Computed values

PbBiIO6 (space group P312) by hybrid DFT (HSE06) => theoretical least direct gap 3.22 eV, theoretical band gap with spin-orbit coupling 2.64 eV, theoretical least direct gap with spin-orbit coupling 2.83 eV